crystal; space group; theory; inverse screening radius [Å⁻¹]
Cu2BeSiTe4; I-42m; a fit to the RPA's screening (on r2SCAN's bands); 1.21
CuBS2; R3c, No. 161; a fit to the RPA's screening (on r2SCAN's bands); 1.28
Ba3La4O9; Cc, No. 9; a fit to the RPA's screening (on r2SCAN's bands); 1.37